Computed values

Ag3CuRu2 [Amm2], -0.75% equibiaxial strain in (001)
functional: PBEsol+DMFT
Sommerfeld coefficient γ: 44.316 mJ/(mol K²)

Ca8Ag2Ga [Cm]
functional: DFT-r2SCAN
E_hull: 84 meV per atom
cohesive energy per atom: 2.46 eV per atom
electronic density of states at the Fermi level N(EF): 0.59 per eV per atom
band value of the electronic specific heat coefficient: 15.2 mJ/(mol K²)
calculated density: 2.68 g cm⁻³

Fe2WSi [P4/mmm]
functional: DFT-r2SCAN
E_hull: 163 meV per atom
cohesive energy per atom: 5.54 eV per atom
electronic density of states at the Fermi level N(EF): 0.25 per eV per atom
band value of the electronic specific heat coefficient: 2.36 mJ/(mol K²)
calculated density: 10.9 g cm⁻³
formation energy E_f calculated with spin–orbit coupling (SOC): -0.038 eV per atom

YPt4Al3 [R-3m]
functional: DFT-r2SCAN
E_hull: 43 meV per atom
cohesive energy per atom: 5.88 eV per atom
electronic density of states at the Fermi level N(EF): 0.22 per eV per atom
band value of the electronic specific heat coefficient: 4.08 mJ/(mol K²)
calculated density: 11.75 g cm⁻³
formation energy E_f calculated with spin–orbit coupling (SOC): -1.148 eV per atom

Ba2SrSn2As4 [C2/m]
functional: r2SCAN+rVV10
E_hull: 115 meV per atom
cohesive energy per atom: 3.74 eV per atom
electronic density of states at the Fermi level N(EF): 0.12 per eV per atom
band value of the electronic specific heat coefficient: 2.61 mJ/(mol K²)
calculated density: 5.42 g cm⁻³
formation energy E_f calculated with spin–orbit coupling (SOC): -0.895 eV per atom

TaW3 [P4/mmm]
functional: DFT-r2SCAN
E_hull: 8 meV per atom
cohesive energy per atom: 8.05 eV per atom
electronic density of states at the Fermi level N(EF): 0.33 per eV per atom
band value of the electronic specific heat coefficient: 3.08 mJ/(mol K²)
calculated density: 18.64 g cm⁻³
formation energy E_f calculated with spin–orbit coupling (SOC): -0.089 eV per atom

Li2MnSnS4 [Pna2_1]
functional: DFT-r2SCAN
vibrational entropy at 50 K: 24.0 J/(mol K)
vibrational entropy at 100 K: 69.6 J/(mol K)
vibrational entropy at 200 K: 156.8 J/(mol K)
vibrational entropy at 298 K: 222.4 J/(mol K)
vibrational entropy at 600 K: 352.8 J/(mol K)
vibrational entropy at 1000 K: 452.8 J/(mol K)

Y5Ga2Sn [I4/mcm]
functional: DFT-r2SCAN
E_hull: 0.0 meV per atom
cohesive energy per atom: 4.39 eV per atom
electronic density of states at the Fermi level N(EF): 0.62 per eV per atom
band value of the electronic specific heat coefficient: 11.68 mJ/(mol K²)
calculated density: 5.46 g cm⁻³
formation energy E_f calculated with spin–orbit coupling (SOC): -0.703 eV per atom